First-principles data

## Bi3TlO4Cl2 [Amm2]
r²SCAN+rVV10 results
E_hull: 0.0 meV/atom
cohesive energy (E_coh): 3.78 eV per atom
ρ: 8.21 g/cm³
E_form (SOC): -1.234 eV per atom

## LiNa2PSe4 [I-4]
r²SCAN+rVV10 results
E_hull: 21 meV/atom
cohesive energy (E_coh): 3.16 eV per atom
ρ: 3.42 g/cm³

## C3H6Br2Cu2N6 [P2_1/m]
r²SCAN+rVV10 results
E_hull: 50 meV/atom
cohesive energy (E_coh): 4.32 eV per atom
ρ: 3.09 g/cm³

## AuCuKBr6 [P1]
r²SCAN+U+rVV10 results
E_hull: 73 meV/atom
ρ: 4.59 g/cm³
E_form (SOC): -0.634 eV per atom

## Be(OH)2 [P41212]
r2SCAN meta-GGA results
E_hull: 15 meV/atom
cohesive energy (E_coh): 4.64 eV per atom
ρ: 2.12 g/cm³
experiment: Be(OH)2 (P212121): cohesive energy = 517.98 kcal/mol (single crystal, atomization enthalpy at 298.15 K); Be(OH)2 (behoite (β), P212121): density = 1.92 g/cm³ (natural mineral)

## SnPuRbI6 [P312]
r²SCAN+rVV10 results
E_hull: 36 meV/atom
cohesive energy (E_coh): 3.03 eV per atom
ρ: 4.71 g/cm³
E_form (SOC): -1.140 eV per atom

## CrFeTlF6 [Cc]
r²SCAN+U results
E_hull: 30 meV/atom
ρ: 4.72 g/cm³
E_form (SOC): -2.610 eV per atom

## CoRb2Br2F2 [C2/m]
r²SCAN+U+rVV10 results
E_hull: 52 meV/atom
ρ: 4.20 g/cm³